First-principles data

With DFT-PBE, we obtain for hexagonal MoSi₂ a unit-cell volume (9 atoms) of 121.9 Å³. Calculations on Na₂AuP [Cmcm, #63] with DFT-HSE06 yield a cell volume V of 346.7 Å³, a number of atoms in the cell of 16 and a volume per atom of 21.67 Å³. With r2SCAN+rVV10, we obtain for YCoC [P4₂/mmc, #131] a conventional cell volume of 90.52 Å³ and a number of formula units Z of 2. Calculations on CdClI [P1̄, #2] with r2SCAN+D3(BJ) yield a unit cell volume of 183.1 Å³ and a number of atoms in the cell of 6. Calculations on BaSrZr₂O₆ [Imm2, #44] with DFT-PBEsol yield a cell volume of 283.6 Å³ and a number of formula units Z of 2. Calculations on Ca₂CdSb₂ [Pnma, #62] with DFT-PBEsol yield a volume of the unit cell of 569.6 Å³, a number of formula units Z of 4 and a volume per atom of 28.48 Å³. With PET-OMat-S (machine-learned potential), we obtain for HfZr₄In [P4/mmm, #123] a cell volume (Z = 1) of 137.3 Å³. With r2SCAN+U, we obtain for Li₄MnSiO₆ [C2, #5] a unit cell volume of 189.1 Å³, a number of formula units Z of 2 and a volume per atom of 7.880 Å³. With DFT-PBEsol, we obtain for NiSi₂P₃ [Cc, #9] a volume of the unit cell (Z = 4) of 409.4 Å³ and a volume per atom of 17.06 Å³. Calculations on Fe₃BO₆ [Pnma, #62] with r2SCAN+U yield a conventional cell volume of 384.8 Å³ and a number of atoms in the cell of 40. Calculations on Pa2Os3Al9 [Cmcm] with DFT-r2SCAN yield a unit-cell volume (56 atoms) of 928.5 Å³ and a volume per atom of 16.58 Å³. With DFT-PBEsol, we obtain for NaZnHCl2 [Pmmm] a volume of the conventional unit cell (Z = 1) of 84.11 Å³.